When CoCr2Ti3(PO4)6 [#1] is calculated with r2SCAN+U, the principal component of the electric field gradient at the cobalt site is 9.59 ×10²¹ V/m², the quadrupole asymmetry parameter for cobalt is 0.28, the Co quadrupolar coupling constant C_Q (absolute value) is 97.4 MHz and the position of the highest-frequency peak in the cobalt NQR spectrum is 20.7 MHz.
When AcCuTeO6 [#149] (shear strain of +3.6% between the [11-20] and [0001] directions) is calculated with r2SCAN+rVV10, the largest on-site spin moment is 1.035 Bohr magnetons, the energy difference ΔE with respect to the unstrained lattice is 3.534 meV atom⁻¹ and the shear stress σ_s is 2.322 GPa.
We ran r2SCAN with HSE06 band edges on Tm on Ag's site in AgInW2O8 [P2/c] (remark: further charges may be stable) and found that its PL band width W(300 K) for hole capture by the +1 state is 0.56 eV.
We ran DFT (LDA) on HfTiSnS6 [#148] (R-3 chemical order, 100% hetero-pairs) (remark: doubtful: it includes the strain energy of another functional's geometry) and found that its formation energy per atom is -1.24 eV atom⁻¹.
We ran DFT (r2SCAN) on SrLaInO4 [#29] and found that its highest polar longitudinal optical phonon frequency is 624 cm^-1.
We ran DFT (r2SCAN) on Ag3CuY4Te8 [#81] and found that its V/N is 36.1 Å3/atom.
When Ti35W [P-6m2] is calculated with DFT (r2SCAN), the formation energy per atom is 0.04 eV atom⁻¹.
When Heusler ZrRu2Sn ((001) biaxial strain, ε = -1%) is calculated with rev-vdW-DF2, the V/N is 16.8 Å3/atom.
We ran r2SCAN with spin–orbit coupling on BaSiF6 [R-3m] and found that its spin splitting of the valence band is 0.00 meV, its VB spin-splitting coefficient α is 0.00 eV Å, its magnitude of the conduction-band spin splitting is 0.00 meV and its spin-splitting coefficient α_CB is 0.00 eV Å.
When a (110) slab of TiIrCuAl [#216] (8.5 Å thick) is calculated with HISS+SOC, the E_vac − E_F is 4.37 eV.
When mobile holes (h⁺) in luzonite-type Ga3AlAs4 is calculated with HSE06 with spin–orbit coupling, the S (300 K, doping 1e+18 cm⁻³) is 449 μV K⁻¹, the S (300 K, doping 1e+19 cm⁻³) is 257 μV K⁻¹, the S (300 K, doping 1e+20 cm⁻³) is 105 μV K⁻¹ and the S (300 K, doping 1e+21 cm⁻³) is 39 μV K⁻¹.
We ran DFT (r2SCAN) on Ti3CO2 [Fddd] and found that its formation energy per atom is -2.19 eV atom⁻¹.
When cubic GeTe (100)/rhombohedral CaPdF6 (11-20) is calculated with r2SCAN+rVV10, the work per unit area to separate the interface into two free surfaces is 1.18 J/m^2, the minimum distance across the interface d_min is 1.81 Å and the dipole-induced potential shift at the interface is -2.60 eV.
When LiInGeO4 [P4122] is calculated with hybrid DFT (HSE06), the formation energy per atom is -1.79 eV atom⁻¹.
We ran r2SCAN+rVV10 on cubic CsF (100)/orthorhombic Ba2PdF6 (100) and found that its work per unit area to separate the interface into two free surfaces is 0.562 J/m^2, its minimum distance across the interface d_min is 2.72 Å and its dipole-induced potential shift at the interface is -1.99 eV.
When K4U3TiO12 [#139] is calculated with r2SCAN+U, the closest Ti–O contact distance is 2.01 Å, the closest U–O contact distance is 2.06 Å and the closest K–O contact distance is 2.97 Å.